HISS run on CO2 (carbon dioxide) (space group Pbcn, No. 60), pressurized to 4 GPa finished: calculated smallest direct gap = 9.633 eV
GGA-PBEsol run on Ag (elemental silver) (space group R-3m, No. 166) finished: density of states within about 0.2 eV of the Fermi energy = 0.271 states/eV per atom, Fermi velocity averaged over the Fermi surface = 13.35 10⁵ m/s
r²SCAN run on KSbO3-type Ir3La3O11 finished: size of the spin moment per oxygen atom with spin-orbit interaction included = 0.02 Bohr magnetons, total spin moment (SOC included) = 0.02 μB per formula unit
r2SCAN+U run on Sr12Ti8O27 (space group P-1) finished: E_hull = 7 meV per atom, theoretical density = 4.94 g/cm3
GGA-PBEsol run on AgCuIrNi5 (space group Immm, No. 71) finished: net magnetic moment μ = 0.16 Bohr magnetons per atom
HSE run on O66.67Zr16.67Si16.67 glass, Ge_Si defect, average over sites (remark: this method missed its lab check; a learned potential made the glass; often inside a band) finished: vertical transition level (-1 → -2) relative to the valence band maximum = 5.40 eV, vertical trap depth below the conduction band edge for q = -1 → -2 = 0.16 eV
r²SCAN run on CuGa5S8 (space group P-42m, No. 111), 300 K finished: median mean free path of heat-carrying phonons = 140 nm, median group speed of heat-conducting phonon modes = 2.6 km/s, median τ of heat-carrying phonons = 57 ps
r2SCAN+rVV10 shifted to the HSE06 gap run on C16H18N2O9 (space group P1, No. 1) finished: static refractive index n(0) = 1.75, high-frequency dielectric constant ε_∞ = 3.07, n at 589 nm = 1.80, optical birefringence (λ → ∞) = 0.411, birefringence at a wavelength of 589 nm = 0.464, Abbe number (ν_d) = 22